Within HSE06 + spin-orbit coupling, ZnO/Mg0.3125Zn0.6875O on Mg0.1875Zn0.8125O(0001) (remark: this method failed a lab check: barrier for holes) is found to have a hole barrier from the first layer into the second of 0.265 eV.
Within HSE06 + spin-orbit coupling, the AlₓGa₁₋ₓAs (x = 0.4375)/Si₁₋ₓGeₓ (x = 0.90625) heterojunction (substrate: Ge(110)) is found to have a hole barrier from the first layer into the second of -0.827 eV, a calculated first layer's gap of 1.923 eV and a calculated second layer's gap of 0.749 eV.
Within HSE06 + spin-orbit coupling, the In₀.₁₂₅Al₀.₆₂₅Ga₀.₂₅As₀.₀₆₂₅P₀.₄₃₇₅Sb₀.₅/InₓAl₁₋ₓAs (x = 0.5) heterojunction (substrate: InP(001)) is found to have a hole barrier from the first layer into the second of 0.259 eV, a calculated first layer's gap of 1.450 eV and a calculated second layer's gap of 1.429 eV.
Within a dielectric-dependent hybrid + spin-orbit coupling, the NaTaO₃/KTaO₃ heterojunction (substrate: KTaO₃(001)) is found to have a hole barrier from the first layer into the second of 0.0400 eV, a calculated first layer's gap of 4.06 eV and a calculated second layer's gap of 3.77 eV.
the ZnSe₁₋ₓTeₓ (x = 0.0625)/AlAs heterojunction (substrate: Ge(110)) was studied in HSE06 + spin-orbit coupling, where its hole barrier from the first layer into the second equals -0.368 eV, its calculated first layer's gap equals 2.186 eV and its calculated second layer's gap equals 1.967 eV.
Within HSE06 + spin-orbit coupling, the Ge/AlₓGa₁₋ₓAs (x = 0.3125) heterojunction (substrate: Ge(110)) is found to have a hole barrier from the first layer into the second of 0.790 eV, a calculated first layer's gap of 0.716 eV and a calculated second layer's gap of 1.719 eV.
Within HSE06 + spin-orbit coupling, the ZnO/MgₓZn₁₋ₓO (x = 0.375) heterojunction (substrate: ZnO(0001)) (remark: this method failed a lab check: barrier for holes) is found to have a hole barrier from the first layer into the second of 0.360 eV.
Within a dielectric-dependent hybrid + spin-orbit coupling, the KₓAg₁₋ₓSbO₃ (x = 0.5)/CaSnO₃ heterojunction (substrate: SrTiO₃(001)) is found to have a hole barrier from the first layer into the second of 1.21 eV, a calculated first layer's gap of 1.16 eV and a calculated second layer's gap of 5.19 eV.
Within HSE06 + spin-orbit coupling, the InₓGa₁₋ₓN (x = 0.25)/GaN heterojunction (substrate: In₀.₂₅Ga₀.₇₅N(0001)) (remark: this method failed a lab check: barrier for holes) is found to have a hole barrier from the first layer into the second of 0.0796 eV.
Within a dielectric-dependent hybrid + spin-orbit coupling, the YAlₓSc₁₋ₓO₃ (x = 0.5)/KTaₓSb₁₋ₓO₃ (x = 0.25) heterojunction (substrate: SrTiO₃(001)) is found to have a hole barrier from the first layer into the second of 0.655 eV, a calculated first layer's gap of 6.756 eV and a calculated second layer's gap of 3.582 eV.
the Sr₀.₅Pb₀.₅Hf₀.₅Ge₀.₅O₃/NaTaₓNb₁₋ₓO₃ (x = 0.75) heterojunction (substrate: SrTiO₃(001)) was studied in a dielectric-dependent hybrid + spin-orbit coupling, where its hole barrier from the first layer into the second equals 1.037 eV, its calculated first layer's gap equals 4.183 eV and its calculated second layer's gap equals 4.071 eV.
the LaScₓY₁₋ₓO₃ (x = 0.75)/LaInO₃ heterojunction (substrate: Ba₀.₅Pb₀.₅SnO₃(001)) was studied in a dielectric-dependent hybrid + spin-orbit coupling, where its hole barrier from the first layer into the second equals -0.184 eV, its calculated first layer's gap equals 6.271 eV and its calculated second layer's gap equals 4.824 eV.
Within a dielectric-dependent hybrid + spin-orbit coupling, the BaSnO₃/AgNbO₃ heterojunction (substrate: PrScO₃(001)) is found to have a hole barrier from the first layer into the second of -1.28 eV, a calculated first layer's gap of 3.55 eV and a calculated second layer's gap of 2.21 eV.